Simulation summary

At the r²SCAN level, MgHfSn2 [R-3m] shows a 5d-projected local density of states at the Fermi level per eV per hafnium atom of 0.69, a 5s-projected local density of states at the Fermi level per eV per tin atom of 0.030 and a 5p-projected local density of states at the Fermi level per eV per tin atom of 0.24.
According to r²SCAN, NbVMo6 [Amm2] has a 4d-projected local density of states at the Fermi level per eV per niobium atom of 0.29, a 3d-projected local density of states at the Fermi level per eV per vanadium atom of 0.53 and a 4d-projected local density of states at the Fermi level per eV per molybdenum atom of 0.39.
According to r²SCAN, Mg3Au2Ga [P4/mmm] has a 5d-projected local density of states at the Fermi level per eV per gold atom of 0.047, a 4s-projected local density of states at the Fermi level per eV per gallium atom of 0.090 and a 4p-projected local density of states at the Fermi level per eV per gallium atom of 0.41.
At the r²SCAN level, Mg6IrIn2 [P-62m] shows a 5d-projected local density of states at the Fermi level per eV per iridium atom of 0.22, a 5s-projected local density of states at the Fermi level per eV per indium atom of 0.058 and a 5p-projected local density of states at the Fermi level per eV per indium atom of 0.59.
At the r²SCAN level, Hf3Ir5 [Cmmm] shows a 5d-projected local density of states at the Fermi level per eV per hafnium atom of 0.23 and a 5d-projected local density of states at the Fermi level per eV per iridium atom of 0.46.
At the r²SCAN level, Rh2Bi3 [R-3c] shows a 4d-projected local density of states at the Fermi level per eV per rhodium atom of 0.75, a 6s-projected local density of states at the Fermi level per eV per bismuth atom of 0.057 and a 6p-projected local density of states at the Fermi level per eV per bismuth atom of 0.49.
According to r²SCAN, Mg2RhPd [P4/mmm] has a 4d-projected local density of states at the Fermi level per eV per rhodium atom of 0.35 and a 4d-projected local density of states at the Fermi level per eV per palladium atom of 0.095.
According to r2SCAN+rVV10, Ba3Pd2P3 [Cmcm] has a 5d-projected local density of states at the Fermi level per eV per barium atom of 0.13, a 4d-projected local density of states at the Fermi level per eV per palladium atom of 0.26 and a 3p-projected local density of states at the Fermi level per eV per phosphorus atom of 0.37.
At the r²SCAN level, Y3IrGa3 [C2/m] shows a 4d-projected local density of states at the Fermi level per eV per yttrium atom of 0.49, a 5d-projected local density of states at the Fermi level per eV per iridium atom of 0.30, a 4s-projected local density of states at the Fermi level per eV per gallium atom of 0.015 and a 4p-projected local density of states at the Fermi level per eV per gallium atom of 0.26.
According to r²SCAN, Ce6Mg23Sn [Fm-3m] has a 5d-projected local density of states at the Fermi level per eV per cerium atom of 1.47, a 4f-projected local density of states at the Fermi level per eV per cerium atom of 0.38, a 5s-projected local density of states at the Fermi level per eV per tin atom of 0.011 and a 5p-projected local density of states at the Fermi level per eV per tin atom of 0.18.
According to r²SCAN, Mg3InGa12 [P4/mmm] has a 5s-projected local density of states at the Fermi level per eV per indium atom of 0.16, a 5p-projected local density of states at the Fermi level per eV per indium atom of 0.20, a 4s-projected local density of states at the Fermi level per eV per gallium atom of 0.11 and a 4p-projected local density of states at the Fermi level per eV per gallium atom of 0.27.
At the r²SCAN level, Sr6CuAu2 [Pnnm] shows a 4d-projected local density of states at the Fermi level per eV per strontium atom of 0.54, a 3d-projected local density of states at the Fermi level per eV per copper atom of 0.027 and a 5d-projected local density of states at the Fermi level per eV per gold atom of 0.019.
At the r²SCAN level, V6ZnGa [Amm2] shows a 3d-projected local density of states at the Fermi level per eV per vanadium atom of 0.86, a 3d-projected local density of states at the Fermi level per eV per zinc atom of 0.024, a 4s-projected local density of states at the Fermi level per eV per gallium atom of 0.021 and a 4p-projected local density of states at the Fermi level per eV per gallium atom of 0.23.
At the r²SCAN level, Hf2MnAl3 [R-3m] shows a 5d-projected local density of states at the Fermi level per eV per hafnium atom of 1.17, a 3d-projected local density of states at the Fermi level per eV per manganese atom of 0.83 and a 3p-projected local density of states at the Fermi level per eV per aluminum atom of 0.16.
At the r2SCAN+rVV10 level, La6NiOs2Br3 [C2/m] shows a 5d-projected local density of states at the Fermi level per eV per lanthanum atom of 0.47, a 4f-projected local density of states at the Fermi level per eV per lanthanum atom of 0.039, a 3d-projected local density of states at the Fermi level per eV per nickel atom of 0.082, a 5d-projected local density of states at the Fermi level per eV per osmium atom of 0.083 and a 4p-projected local density of states at the Fermi level per eV per bromine atom of 0.033.
According to r²SCAN, RbCd2F6 [P-31m] has a 4d-projected local density of states at the Fermi level per eV per cadmium atom of 0.45 and a 2p-projected local density of states at the Fermi level per eV per fluorine atom of 0.59.